Computed values

[r2SCAN meta-GGA] orthorhombic Ru5ZnAl6 (Immm): hull distance = 0.0 meV per atom, cohesive energy = 5.25 eV/atom, density of states at the Fermi level = 0.22 per eV per atom, bare linear specific-heat coefficient γ_b = 6.2 mJ/(mol K²), ρ_calc = 7.57 g/cm^3
[r²SCAN+rVV10] BaCuSb (P-6m2): hull distance = 10 meV per atom, cohesive energy = 3.88 eV/atom, density of states at the Fermi level = 0.07 per eV per atom, bare linear specific-heat coefficient γ_b = 0.51 mJ/(mol K²), ρ_calc = 6.23 g/cm^3, formation energy E_f calculated with spin–orbit coupling (SOC) = -0.827 eV/atom
[r2SCAN meta-GGA] monoclinic Pd8AlSi2 (C2/m): hull distance = 46 meV per atom, cohesive energy = 4.78 eV/atom, density of states at the Fermi level = 0.39 per eV per atom, bare linear specific-heat coefficient γ_b = 10.0 mJ/(mol K²), ρ_calc = 9.72 g/cm^3
[r2SCAN meta-GGA] trigonal Mg2Zn6Ga (P-3m1): hull distance = 55 meV per atom, cohesive energy = 1.74 eV/atom, density of states at the Fermi level = 0.21 per eV per atom, bare linear specific-heat coefficient γ_b = 4.41 mJ/(mol K²), ρ_calc = 5.77 g/cm^3